DFT results

[r²SCAN] C10H10Cl2HgN6O2 in P-1: r2SCAN gap without SOC = 2.53 eV
[r²SCAN] ICl in P21/c: r2SCAN gap without SOC = 1.92 eV
[r²SCAN] monoclinic CsAsIF3 in C2/m: r2SCAN gap without SOC = 3.58 eV
[r²SCAN] orthorhombic Rb2NaCdCl5 in Cmc2_1: r2SCAN gap without SOC = 4.11 eV